trigonal Al₂InSi₃C₃N₃ (P31m) by MACE-MPA-0+D3(BJ) (machine-learned potential) => cell volume V 132.1 Å³, number of atoms in the cell 12
tetragonal LiAuIn₄ (I4/mcm) by r²SCAN => cell volume V 534.5 Å³, number of formula units Z 4, volume per atom 22.27 Å³
Ba3SrSi2S8 (C2) by rev-vdW-DF2 => cell volume V 777.6 Å³, number of atoms in the cell 28
cubic ScZrIrAg (F-43m) by r²SCAN => cell volume V (16 atoms) 295.0 Å³, volume per atom 18.43 Å³
monoclinic HfSi₂O₆ (C2) by GGA-PBE => cell volume V (18 atoms) 291.8 Å³
hexagonal Si₃As₃N (P6₃/m) by r²SCAN => cell volume V 284.1 Å³, number of formula units Z 2, volume per atom 20.29 Å³
hexagonal SrHgSn (P6₃mc) by r²SCAN => cell volume V 175.6 Å³, number of formula units Z 2, volume per atom 29.26 Å³
monoclinic (NF₃)(CF₄) (Cm) by r²SCAN => cell volume V 265.1 Å³, number of formula units Z 2
AlCu (C2/m) by PET-OMat-S (machine-learned potential) (remark: doubtful: it relaxed to a cell whose proportions differ from the given one's by over 8%) => cell volume V (8 atoms) 107.7 Å³, volume per atom 13.46 Å³
hexagonal YPbPI₂ (P-6m2) by rVV10 => cell volume V (5 atoms) 211.4 Å³
orthorhombic CsSnSb (Pnma) by r2SCAN+rVV10 => cell volume V 1093 Å³, number of formula units Z 8
rhombohedral ordered Hg₀.₂₅Zn₀.₇₅S₀.₅Te₀.₅ (R3m) by PET-OMAD-S+D3(BJ) (machine-learned potential) => cell volume V (hexagonal axes) 573.3 Å³, number of atoms in the cell 24
Mg2STe (Pmc21) by MACE-MPA-0 (machine-learned potential) => cell volume V 228.9 Å³, number of atoms in the cell 8, volume per atom 28.61 Å³
trigonal NiVSbO₆ (P-31c) by r2SCAN+U => cell volume V 191.9 Å³, number of atoms in the cell 18
orthorhombic CaLaAgS₂Se (Cmcm) by GGA-PBEsol => cell volume V (Z = 4) 579.0 Å³, volume per atom 24.13 Å³
CsRh2O4 (Pmmn) by r²SCAN => cell volume V 451.1 Å³, number of atoms in the cell 28